Within r²SCAN, antiperovskite Fe3RhN (space group Pm-3m) is found to have a net moment of 9.61 μB/formula unit.
Within r2SCAN+U, FeO5S (space group C2/c) is found to have a net moment of 0.00 μB/formula unit.